Computed values

DFT-r2SCAN predicts that a (10$\bar{1}$0)-oriented hexagonal Ba$_3$Fe$_2$PtO$_9$ surface [P6$_3$mc, No. 186] (terminated by a half layer of Ba$_2$Fe$_2$ over O) has a calculated forbidden gap width at the crystal surface of 0.46 eV.